{"formula": "trigonal ordered CdS0.375Se0.125Te0.5", "sg": "No. 156", "xc": "Stillinger-Weber (force field)", "C44 [GPa]": 24.74, "Poisson's ratio (Hill)": 0.275, "polycrystalline longitudinal elastic wave velocity vl [km s⁻¹]": 3.854, "S-wave velocity of the polycrystalline material [km s⁻¹]": 2.148, "Debye temperature derived from elastic moduli [K]": 230.4}
{"formula": "tetragonal NiPd4", "sg": "No. 139", "xc": "MACE-MPA-0 (machine-learned potential)", "C44 [GPa]": 87.61, "Poisson's ratio (Hill)": 0.338, "polycrystalline longitudinal elastic wave velocity vl [km s⁻¹]": 4.580, "S-wave velocity of the polycrystalline material [km s⁻¹]": 2.268, "Debye temperature derived from elastic moduli [K]": 310.1}
{"formula": "trigonal Bi2In2Se5", "sg": "No. 164", "xc": "BEEF-vdW", "C44 [GPa]": 8.23, "Poisson's ratio (Hill)": 0.238}
{"formula": "tetragonal CuScOSe", "sg": "No. 129", "xc": "PET-OMat-S (machine-learned potential)", "C44 [GPa]": 13.61, "Poisson's ratio (Hill)": 0.343, "polycrystalline longitudinal elastic wave velocity vl [km s⁻¹]": 4.764, "S-wave velocity of the polycrystalline material [km s⁻¹]": 2.328, "Debye temperature derived from elastic moduli [K]": 315.3}
{"formula": "TiNbN", "sg": "P4/nmm", "xc": "PET-OMat-S (machine-learned potential)", "C44 [GPa]": 90.74, "Poisson's ratio (Hill)": 0.298, "polycrystalline longitudinal elastic wave velocity vl [km s⁻¹]": 7.247, "S-wave velocity of the polycrystalline material [km s⁻¹]": 3.889, "Debye temperature derived from elastic moduli [K]": 550.7}
{"formula": "hexagonal aluminium diboride (AlB2)", "sg": "No. 191", "xc": "PET-OMAD-S (machine-learned potential)", "C44 [GPa]": 26.81, "Poisson's ratio (Hill)": 0.262, "polycrystalline longitudinal elastic wave velocity vl [km s⁻¹]": 10.11, "S-wave velocity of the polycrystalline material [km s⁻¹]": 5.740, "Debye temperature derived from elastic moduli [K]": 932.6}
{"formula": "tetragonal WNb5HfN7", "sg": "No. 107", "xc": "MACE-MPA-0 (machine-learned potential)", "C44 [GPa]": 74.66, "Poisson's ratio (Hill)": 0.344, "polycrystalline longitudinal elastic wave velocity vl [km s⁻¹]": 6.814, "S-wave velocity of the polycrystalline material [km s⁻¹]": 3.324, "Debye temperature derived from elastic moduli [K]": 498.2}
{"formula": "trigonal Cd5HgS2Te4", "sg": "No. 156", "xc": "PBEsol", "C44 [GPa]": 11.61, "Poisson's ratio (Hill)": 0.363, "polycrystalline longitudinal elastic wave velocity vl [km s⁻¹]": 3.251, "S-wave velocity of the polycrystalline material [km s⁻¹]": 1.508, "Debye temperature derived from elastic moduli [K]": 161.1}
{"formula": "NaLiPdF6", "sg": "P312", "xc": "SevenNet-0 (machine-learned potential)", "C44 [GPa]": 15.40, "Poisson's ratio (Hill)": 0.298, "polycrystalline longitudinal elastic wave velocity vl [km s⁻¹]": 3.857, "S-wave velocity of the polycrystalline material [km s⁻¹]": 2.067, "Debye temperature derived from elastic moduli [K]": 290.9}
{"formula": "trigonal MgBe2BaB2O6F2", "sg": "No. 147", "xc": "PET-OMat-S (machine-learned potential)", "C44 [GPa]": 47.60, "Poisson's ratio (Hill)": 0.218, "polycrystalline longitudinal elastic wave velocity vl [km s⁻¹]": 7.137, "S-wave velocity of the polycrystalline material [km s⁻¹]": 4.284, "Debye temperature derived from elastic moduli [K]": 643.6}
{"formula": "hexagonal GaMo2Si", "sg": "No. 194", "xc": "PET-OMAD-S (machine-learned potential)", "C44 [GPa]": 161.5, "Poisson's ratio (Hill)": 0.313, "polycrystalline longitudinal elastic wave velocity vl [km s⁻¹]": 5.997, "S-wave velocity of the polycrystalline material [km s⁻¹]": 3.132, "Debye temperature derived from elastic moduli [K]": 415.8}
{"formula": "hexagonal MnCaPH", "sg": "No. 186", "xc": "MACE-MPA-0 (machine-learned potential)", "remark": "not the ground state", "C44 [GPa]": 35.40, "Poisson's ratio (Hill)": 0.221, "polycrystalline longitudinal elastic wave velocity vl [km s⁻¹]": 5.148, "S-wave velocity of the polycrystalline material [km s⁻¹]": 3.081, "Debye temperature derived from elastic moduli [K]": 396.5}